crystal  space group  functional  result
Mn4Ir4P  P4/nmm  r2SCAN meta-GGA  volume of the conventional unit cell (18 atoms) 250.9 Å³
monoclinic wolframite-type CuWO4  P2/c  r2SCAN+U  volume of the conventional unit cell (12 atoms) 130.9 Å³; volume per atom 10.91 Å³
InGa3AsSb3  P3m1  r2SCAN meta-GGA  volume of the conventional unit cell 231.1 Å³; number of formula units Z 1
Au2Co2TeO6  C2/m  r2SCAN meta-GGA  volume of the conventional unit cell (Z = 2) 305.1 Å³
Cs4SnS4  P-43n  r2SCAN+rVV10  volume of the conventional unit cell 2724 Å³; number of formula units Z 8
Pt3Ag2Cu2  C2/m  HSE06 hybrid DFT  volume of the conventional unit cell (14 atoms) 209.2 Å³; volume per atom 14.94 Å³
CoAs2O6  P-31m  r2SCAN+U  volume of the conventional unit cell 89.46 Å³; number of atoms in the cell 9
Tl5Ti2Cl12  C2  r2SCAN+U+rVV10  volume of the conventional unit cell 1060 Å³; number of formula units Z 2
CsNO2  Imm2  DFT-LDA  volume of the conventional unit cell (8 atoms) 185.4 Å³
Ni2InBi  Pmn21  DFT (PBE)  volume of the conventional unit cell (8 atoms) 144.5 Å³; volume per atom 18.07 Å³
LiRuO3  Pnma  DFT (PBEsol)  volume of the conventional unit cell 186.6 Å³; number of atoms in the cell 20; volume per atom 9.328 Å³
LiCuAl  P-3m1  r2SCAN meta-GGA  volume of the conventional unit cell (Z = 2) 79.38 Å³
RbAg2Ca2F7  C2/m  r2SCAN meta-GGA  volume of the conventional unit cell (24 atoms) 396.5 Å³
Ga7As6Sb  R3m  r2SCAN meta-GGA  volume of the conventional unit cell (hexagonal axes, Z = 3) 992.5 Å³; volume per atom 23.63 Å³
Li3VS2Se2  Cmm2  PET-MAD-S 1.6 (machine-learned potential)  volume of the conventional unit cell 435.8 Å³; number of formula units Z 2
La8RhPt5  I-4  r2SCAN meta-GGA  volume of the conventional unit cell (28 atoms) 760.5 Å³
Ga4AlAs3Sb2  Cm  MACE-MPA-0+D3(BJ) (machine-learned potential)  volume of the conventional unit cell 499.5 Å³; number of formula units Z 2
Hf3ZrCN3  Pm  PET-OMAD-S (machine-learned potential)  volume of the conventional unit cell 93.50 Å³; number of atoms in the cell 8
Zr3Si3N8  R3  DFT (PBEsol)  volume of the conventional unit cell (hexagonal axes) 489.0 Å³; number of formula units Z 3; volume per atom 11.64 Å³
Na2TlInBr4  P2/m  r2SCAN meta-GGA  volume of the conventional unit cell 250.8 Å³; number of formula units Z 1; volume per atom 31.35 Å³
NpRhGe  Pnma  DFT (PBE)  volume of the conventional unit cell 226.1 Å³; number of formula units Z 4
CoO(CO2)F  P-1  r2SCAN+U+rVV10  volume of the conventional unit cell 286.1 Å³; number of formula units Z 4
Co4S5F3  Imm2  DFT (PBE)  volume of the conventional unit cell (Z = 2) 338.0 Å³
CeSnO4  P4/mmm  optPBE-vdW  volume of the conventional unit cell 76.42 Å³; number of formula units Z 1